{"compound": "ordered SnS1.5Se0.5", "space_group": "No. 6", "method": "rev-vdW-DF2", "remark": "doubtful: it relaxed to a cell whose proportions differ from the given one's by over 8%", "cell volume (6 atoms) [Å³]": 143.2}
{"compound": "Nb3In", "space_group": "P4/mmm", "method": "MS-B86bl", "unit-cell volume (4 atoms) [Å³]": 74.77}
{"compound": "Hf2CoPd3Ge3", "space_group": "Amm2", "method": "SevenNet-l3i5 (machine-learned potential)", "remark": "doubtful: it relaxed to a cell whose proportions differ from the given one's by over 8%", "volume of the conventional unit cell (Z = 2) [Å³]": 292.3, "volume per atom [Å³]": 16.24}
{"compound": "Sr5PtC2S2", "space_group": "No. 8", "method": "r²SCAN", "volume of the conventional unit cell (Z = 2) [Å³]": 563.0}
{"compound": "CaScTaPt2 intermetallic", "space_group": "No. 119", "method": "optB88-vdW", "volume of the conventional unit cell [Å³]": 217.5, "number of formula units Z": 2, "volume per atom [Å³]": 21.75}
{"compound": "barium tantalum oxide (BaTaO3)", "space_group": "No. 123", "method": "N12", "cell volume V [Å³]": 66.96, "number of formula units Z": 1, "volume per atom [Å³]": 13.39}
{"compound": "BiSbS3", "space_group": "No. 8", "method": "PET-OMat-S+D3(BJ) (machine-learned potential)", "unit cell volume [Å³]": 485.5, "number of atoms in the cell": 20}
{"compound": "ordered LaSc3Sb0.5As3.5", "space_group": "No. 44", "method": "r²SCAN", "conventional cell volume (32 atoms) [Å³]": 753.5}
{"compound": "YTi2Al4 intermetallic", "space_group": "No. 139", "method": "MACE-MPA-0 (machine-learned potential)", "unit-cell volume [Å³]": 255.4, "number of atoms in the cell": 14}
{"compound": "Cu3SbTe4", "space_group": "No. 42", "method": "MACE-MPA-0 (machine-learned potential)", "conventional cell volume [Å³]": 922.5, "number of atoms in the cell": 32}
{"compound": "La3YCo2In2 intermetallic", "space_group": "No. 8", "method": "PBEsol", "unit cell volume (16 atoms) [Å³]": 401.1}
{"compound": "cobalt nickel silicide (CoNi5Si3)", "space_group": "No. 38", "method": "r2SCAN+rVV10", "volume of the conventional unit cell (18 atoms) [Å³]": 189.8, "volume per atom [Å³]": 10.54}
{"compound": "Hg4TeSe3", "space_group": "No. 215", "method": "PBE", "conventional cell volume [Å³]": 257.3, "number of formula units Z": 1, "volume per atom [Å³]": 32.16}
{"compound": "ordered Na0.5Li0.5CaHSiO4", "space_group": "No. 1", "method": "MACE-MPA-0+D3(BJ) (machine-learned potential)", "volume of the conventional unit cell [Å³]": 181.2, "number of atoms in the cell": 16}
{"compound": "zinc indium gallium germanide (Zn4In4Ga3Ge)", "space_group": "No. 1", "method": "HSE06", "volume of the unit cell [Å³]": 245.3, "number of formula units Z": 1}
{"compound": "NaCl-type cesium bromide", "method": "r²SCAN", "unit-cell volume [Å³]": 392.4, "number of formula units Z": 4, "volume per atom [Å³]": 49.05}
{"compound": "gold tantalum selenide (Au3TaSe4)", "space_group": "No. 44", "method": "PET-OMat-S (machine-learned potential)", "remark": "doubtful: it relaxed to a cell whose proportions differ from the given one's by over 8%", "unit cell volume [Å³]": 1162, "number of formula units Z": 4}
{"compound": "SrAg2SnSe2S2", "space_group": "No. 5", "method": "r2SCAN+rVV10", "cell volume (Z = 2) [Å³]": 398.7, "volume per atom [Å³]": 24.92}
{"compound": "cesium nickel telluride (Cs2Ni3Te4)", "space_group": "No. 69", "method": "r2SCAN+rVV10", "unit cell volume (Z = 4) [Å³]": 1100}
{"compound": "CuAu2SbSe4", "space_group": "I-4", "method": "PBEsol", "unit cell volume [Å³]": 397.4, "number of formula units Z": 2, "volume per atom [Å³]": 24.84}
{"compound": "Zr6MnSnPb intermetallic", "space_group": "No. 174", "method": "HISS", "cell volume [Å³]": 195.1, "number of formula units Z": 1}
{"compound": "V6Cr5Tl intermetallic", "space_group": "No. 71", "method": "r²SCAN", "unit-cell volume (24 atoms) [Å³]": 313.9}
{"compound": "LiRh2Sn intermetallic", "space_group": "No. 225", "method": "PBEsol", "cell volume (16 atoms) [Å³]": 228.7}
{"compound": "platinum palladium silicide (PtPdSi2)", "space_group": "No. 31", "method": "PET-MAD-S 1.6 (machine-learned potential)", "unit cell volume [Å³]": 119.3, "number of formula units Z": 2}
{"compound": "Si4CGe3", "space_group": "No. 115", "method": "GFN1-xTB (tight binding)", "unit cell volume (Z = 1) [Å³]": 155.5, "volume per atom [Å³]": 19.44}
{"compound": "Sc4Ta2B3C", "space_group": "No. 1", "method": "r²SCAN", "unit cell volume [Å³]": 158.8, "number of formula units Z": 1}
{"compound": "CsCl-type RhIn", "space_group": "No. 221", "method": "optB88-vdW", "volume of the unit cell (2 atoms) [Å³]": 34.42}
{"compound": "Zr4CoGa3 intermetallic", "space_group": "No. 25", "method": "PET-OMat-S (machine-learned potential)", "unit cell volume (Z = 1) [Å³]": 149.4, "volume per atom [Å³]": 18.68}
{"compound": "CsGaHf2O6", "space_group": "Immm", "method": "r2SCANh", "unit-cell volume [Å³]": 655.2, "number of formula units Z": 4}
{"compound": "ordered Ta0.5Nb0.5W2", "space_group": "No. 164", "method": "r2SCAN+D3(BJ)", "cell volume [Å³]": 97.60, "number of atoms in the cell": 6, "volume per atom [Å³]": 16.27}
{"compound": "gold copper chloride (Au3CuCl4)", "space_group": "No. 121", "method": "mBEEF", "conventional cell volume (16 atoms) [Å³]": 401.2}
{"compound": "cesium potassium sodium antimonide (CsKNaSb)", "space_group": "No. 164", "method": "PET-OMat-S (machine-learned potential)", "conventional cell volume (Z = 2) [Å³]": 347.7, "volume per atom [Å³]": 43.46}